Calculated properties

| Formula | Symmetry | System | Theory | Remark | Formation energy with the Fermi level at midgap [eV] |
|---|---|---|---|---|---|
| gallium arsenide GaAs | - | Ga self-interstitial, optimal growth conditions for forming the defect | r²SCAN with HSE06 band edges | further charges may be stable | 2.68 |
| 4H-AlN | P63mc | N on Al's site, site 2a at 0 0 0, in the growth that favours it most | r²SCAN with HSE06 band edges | further charges may be stable | 9.23 |
| In3(PO4)2 | I-43d | interstitial H, in the growth that favours it most | r²SCAN with HSE06 band edges | - | 1.03 |
| Zn3SeS2 | Cc, #9 | N at the S position, 4a (0.39, 0.25, 0.63), allowed μ_i giving the lowest defect ΔH_f | r²SCAN with HSE06 band edges | - | 1.49 |